Calculated properties

Compound; Space group; Theory; E_f [eV/atom]
Mo2SSeTe2; P3m1; PBE+D3(BJ); -0.52
CoYH₃; Pm3̄m, cubic; r2SCAN; -0.44